compound & symmetry & theory & remark & energy of mixing from SiWO5 and SiMoO5 in the C2/c structure [meV/atom] \\
\hline
triclinic Si₂MoWO₁₀ & #2 & DFT-HSE06 & doubtful: the cell and its end members may not have kept one structure & 0.485 \\